Computed values

At the HSE06 level, FePtO$_{4}$ (space group #109) shows a theoretical gap of one spin of 2.83 eV.

According to HSE06, CuMn$_{3}$Cr$_{8}$Se$_{16}$ (space group #160) has a theoretical gap of one spin of 2.51 eV.

According to HSE06, Rb2CdZn3F12 (space group R-3m) has a theoretical gap of one spin of 7.10 eV.

At the HSE06 level, ZnMn$_{2}$S$_{4}$ (space group #227) shows a theoretical gap of one spin of 2.10 eV.

At the HSE06 level, Ba$_{5}$Ca$_{2}$Ta$_{3}$O$_{15}$ (space group #87) shows a theoretical gap of one spin of 5.12 eV.

At the HSE06 level, EuNiN (space group P42/mmc) shows a theoretical gap of one spin of 0.95 eV.

According to HSE06, NaMn$_{5}$Se$_{8}$ (space group #8) has a theoretical gap of one spin of 2.14 eV.

At the HSE06 level, TlNiOs$_{2}$O$_{8}$ (space group #147) shows a theoretical gap of one spin of 4.03 eV.

At the HSE06 level, Ag$_{4}$Zn$_{2}$F$_{9}$ (space group #15) shows a theoretical gap of one spin of 3.51 eV.

At the HSE06 level, LuNi$_{7}$O$_{12}$ (space group #204) shows a theoretical gap of one spin of 3.04 eV.

At the HSE06 level, Co$_{2}$Pt$_{2}$O$_{7}$ (space group #227) shows a theoretical gap of one spin of 3.94 eV.

At the HSE06 level, YCu$_{3}$Ti$_{4}$O$_{12}$ (space group #204) shows a theoretical gap of one spin of 3.08 eV.

At the HSE06 level, GaCr$_{2}$O$_{6}$ (space group #136) shows a theoretical gap of one spin of 3.48 eV.

At the HSE06 level, KSr(CO3)2 (space group C2/c) shows a theoretical gap of one spin of 7.40 eV.

According to HSE06, Cr$_{4}$PuSe$_{8}$ (space group #166) has a theoretical gap of one spin of 2.11 eV.

According to HSE06, monoclinic Nd$_{4}$Ni$_{3}$O$_{10}$ (space group #14) (remark: 4f levels left out) has a theoretical gap of one spin of 4.03 eV.

According to HSE06, NiMn$_{2}$S$_{4}$ (space group #12) has a theoretical gap of one spin of 2.28 eV.

At the HSE06 level, Co$_{3}$AuSb$_{12}$ (space group #148) shows a theoretical gap of one spin of 0.69 eV.

According to HSE06, EuTc(PO$_{4}$)$_{2}$ (space group #12) has a theoretical gap of one spin of 4.27 eV.

According to HSE06, La$_{7}$AgMn$_{8}$O$_{23}$ (space group #38) has a theoretical gap of one spin of 4.04 eV.

According to HSE06, Ruddlesden-Popper Sr$_{4}$Ru$_{3}$O$_{10}$ (space group #139) has a theoretical gap of one spin of 1.33 eV.

According to HSE06, Rb$_{3}$CeNp$_{3}$S$_{8}$ (space group #166) has a theoretical gap of one spin of 3.60 eV.

According to HSE06, SrAg3Mn4O12 (space group Im-3) has a theoretical gap of one spin of 2.20 eV.

At the HSE06 level, Ca$_{2}$NiO$_{3}$Br (space group #129) shows a theoretical gap of one spin of 2.10 eV.

According to HSE06, SrLaMnO$_{4}$ (space group #107) has a theoretical gap of one spin of 4.22 eV.

According to HSE06, Ni$_{15}$O$_{16}$ (space group #166) has a theoretical gap of one spin of 4.04 eV.

According to HSE06, CaBiMn$_{2}$O$_{6}$ (space group #31) has a theoretical gap of one spin of 3.43 eV.